Experimentally, EuS (Fm-3m) has a cohesive energy of 204.8 kcal/mol (298 K). According to r2SCAN+rVV10, rock-salt EuS has an atomization energy per atom of 5.23 eV atom⁻¹.